Calculated properties

According to DFT (PBEsol), monoclinic La4Ag2As4SO in Cm (remark: doubtful: the cell and its end members may not have kept one structure) has an alloy formation enthalpy from the C2/m parent compounds La2AgAs2O and La2AgAs2S of 47.78 meV atom⁻¹.